Calculated properties

formula	space group	case	theory	substitution energy [eV]
orthorhombic B3P2As	Pmm2	Be incorporated on the B sublattice (site 2 of 4), 1 out of 12	MACE-MPA-0+D3(BJ) (machine-learned potential)	0.77